First-principles data

[PET-OMat-S (machine-learned potential)] Hf3TiAu6 (Amm2): unit cell volume = 374.4 Å³, number of atoms in the cell = 20
[HISS] Hf2Co3NiSi4 (C222): unit cell volume (Z = 2) = 257.9 Å³
[r²SCAN] Be2Os(CN)6 (P-31m): unit cell volume (15 atoms) = 174.0 Å³
[r²SCAN] tetragonal InTe (I4/mcm): unit cell volume (Z = 8) = 533.1 Å³
[r²SCAN] AlGaS2Te (Cm): unit cell volume (Z = 2) = 250.1 Å³
[r²SCAN] PaOs2Si2 (I4/mmm): unit cell volume (10 atoms) = 166.1 Å³
[PET-OMat-S (machine-learned potential)] Pt2Au (P-3m1): unit cell volume (Z = 1) = 48.88 Å³
[LDA] Ru3Co2Ni (P-3m1) (remark: doubtful): unit cell volume = 70.14 Å³, number of atoms in the cell = 6
[PBEsol] NaZnGe (P4/nmm): unit cell volume (Z = 2) = 119.7 Å³
[r²SCAN] CsKHfCl6 (P-43m): unit cell volume = 1083 Å³, number of atoms in the cell = 36, volume per atom = 30.08 Å³
[HSE06] Ag3RhS3 (R-3c): unit cell volume (hexagonal axes) = 888.3 Å³, number of formula units Z = 6, volume per atom = 21.15 Å³
[r²SCAN] ScTiN2 (P4/nmm): unit cell volume (Z = 4) = 166.2 Å³
[LDA] monoclinic NiP2 (C2/c): unit cell volume = 167.1 Å³, number of formula units Z = 4, volume per atom = 13.93 Å³
[r²SCAN] Pd5Pt2Cu (Immm): unit cell volume = 233.9 Å³, number of atoms in the cell = 16
[CHGNet 0.3.0 (machine-learned potential)] calcite-type ScBO3 (R-3c): unit cell volume (hexagonal axes) = 308.9 Å³, number of formula units Z = 6
[B3LYP] HoPO4 (I41/amd): unit cell volume (24 atoms) = 289.7 Å³
[PBEsol] NaBiS2 (R3m): unit cell volume (hexagonal axes) = 287.2 Å³, number of formula units Z = 3, volume per atom = 23.93 Å³
[PBEsol] CoV2Se4 (C2/m): unit cell volume (Z = 2) = 225.2 Å³, volume per atom = 16.09 Å³
[Stillinger-Weber (force field)] Cd5STe4 (R3m): unit cell volume (hexagonal axes) = 959.9 Å³, number of atoms in the cell = 30
[r²SCAN] TiCuGa2 (C2/m): unit cell volume (Z = 2) = 114.0 Å³
[PBEsol] KSbO2 (R-3m): unit cell volume (hexagonal axes, 12 atoms) = 196.3 Å³, volume per atom = 16.36 Å³
[rVV10] BP (P6_3/mmc): unit cell volume (4 atoms) = 70.91 Å³
[PBEsol] ScGa2In3N6 (Cm): unit cell volume = 331.4 Å³, number of formula units Z = 2
[r²SCAN] BaPtPH (P2_13): unit cell volume = 292.0 Å³, number of atoms in the cell = 16, volume per atom = 18.25 Å³